Computed values

With r2SCAN+rVV10 with independent particles and G0W0's gap, at 1064 nm, we obtain for NaNbTe2 (P63/mmc) a birefringence at 1064 nm (if below the direct band gap) of 1.993 and a refractive index n at 1064 nm (below the direct band gap) of 4.62.